According to PET-OMat-S (machine-learned potential), tetragonal Pb4SSe2Te (I-42m, #121) has a volume of 41.5 Å³/atom.
According to DFT-r2SCAN, cubic SnFeNb (F-43m, #216) has a volume of 18.3 Å³/atom.